First-principles data

crystal; symmetry; theory; result
Ca2C; Fm-3m; DFT-HSE06; volume of the conventional unit cell (12 atoms) 246.6 Å³
TiZr3As2; Immm; DFT-r2SCAN; "volume of the conventional unit cell 225.4 Å³; number of formula units Z 2"
Mo3W2Ta4; P-3m1; EAM (force field); "volume of the conventional unit cell 149.9 Å³; number of formula units Z 1"
BeF2 (beryllium fluoride); P6322; DFT-r2SCAN; "volume of the conventional unit cell 161.6 Å³; number of formula units Z 4; volume per atom 13.47 Å³"
LuGeBi; Cmcm; HSEsol; "volume of the conventional unit cell 285.3 Å³; number of formula units Z 4"
PdNi2; P2/m; DFT-PBEsol; "volume of the conventional unit cell 71.50 Å³; number of formula units Z 2"
Ru2GaP; P21; DFT-PBE; "volume of the conventional unit cell 111.8 Å³; number of formula units Z 2"
Cu2Zn3V; P4/mmm; PET-MAD-S 1.6 (machine-learned potential); "volume of the conventional unit cell 76.49 Å³; number of atoms in the cell 6"